At the DFT-PBEsol level, RhIrFe4Si2 [P-4m2] shows a unit cell volume (Z = 1) of 94.50 Å³.

At the PET-MAD-S 1.6 (machine-learned potential) level, tin monoselenide [Pm-3m] shows a unit cell volume (Z = 1) of 49.11 Å³.

At the DFT-r2SCAN level, HoAgGa [C2/m] shows a unit cell volume (Z = 4) of 247.0 Å³ and a volume per atom of 20.58 Å³.

According to r2SCAN+rVV10, AuBi3Se2 [P-3m1] has a unit cell volume (12 atoms) of 333.2 Å³.

At the DFT-r2SCAN level, MoW7 [P-4m2] shows a unit cell volume of 129.4 Å³ and a number of atoms in the cell of 8.

According to DFT-PBEsol, CuSiO3 [Cm] has a unit cell volume (Z = 4) of 194.2 Å³.

According to PBE+D3(BJ), WMoS2Se2 [R3m] has a unit cell volume (hexagonal axes) of 333.1 Å³, a number of formula units Z of 3 and a volume per atom of 18.51 Å³.

At the DFT-PBE level, Co2NbLuSb2 [I-42d] shows a unit cell volume (Z = 4) of 451.2 Å³ and a volume per atom of 18.80 Å³.

According to DFT-r2SCAN, Zr3HfSb2As2 [P3m1] has a unit cell volume (8 atoms) of 177.7 Å³.

At the rev-vdW-DF2 level, Ga3Ru4W [Im-3m] shows a unit cell volume (Z = 2) of 223.7 Å³.

At the DFT-PBE level, Fe2CoPd [P4/mmm] shows a unit cell volume of 50.69 Å³, a number of atoms in the cell of 4 and a volume per atom of 12.67 Å³.

At the DFT-PBEsol level, Y4La4Ba [I4/mmm] (remark: doubtful) shows a unit cell volume (18 atoms) of 613.2 Å³.